crystal, symmetry, case, theory, remark, substitution energy [eV]
HgGa4Sb4Se, R3m, "Zn replacing Ga (Zn(Ga)) (site 4 of 4), 1 out of 16", PET-OMAD-S+D3(BJ) (machine-learned potential), -, 0.45
Ga4Al2P3Sb3, Cm, "Ge replacing Al (Ge(Al)) (next to 2 P and 2 Sb), 1 out of 6", vdW-DF-cx, doubtful: it includes the strain energy of another functional's geometry, 1.38
Ga3Al2P3Sb2, Cm, "S replacing P (S(P)) (site 2 of 2), 1 out of 9", PBEsol+D3(BJ), doubtful: it includes the strain energy of another functional's geometry, -0.19
1T-silicon ditelluride, -, "I replacing Te (I(Te)), 1 out of 36", PBEsol+D3(BJ), doubtful: it includes the strain energy of another functional's geometry, -0.74
α-cristobalite GeO2, P41212, "P substituting for O, 1 in 16", r2SCAN, -, 4.42
NbWS4, R3m, "Se replacing S (Se(S)) (site 3 of 8), 1 out of 24", r2SCAN+D3(BJ), -, 0.55
IrPt4Pd3, C2/m, "Au replacing Pd (Au(Pd)) (next to 4 Pd and 8 Pt), 1 out of 12", HSE06, doubtful: it includes the strain energy of another functional's geometry, 0.16
In5Al3P7Sb, Pm, "As replacing P (As(P)) (site 7 of 7), 1 out of 14", PBEsol, -, 0.09
TiIr2Ga, P4/mmm, "Sn replacing Ga (Sn(Ga)), 1 out of 8", vdW-DF-cx, doubtful: it includes the strain energy of another functional's geometry, 1.04
TiCo2NiSi5, P3m1, "Nb replacing Ti (Nb(Ti)), 1 out of 4", HSE06, doubtful: it includes the strain energy of another functional's geometry, 0.48
BaNb7O9, P4/mmm, "Se substituting for O (site 1 of 4), 1 in 18", PBEsol, -, 4.43
Cd3HgZn3Te7, R3m, "Al substituting for Zn (site 1 of 3), 1 in 9", MACE-MPA-0 (machine-learned potential), -, 0.58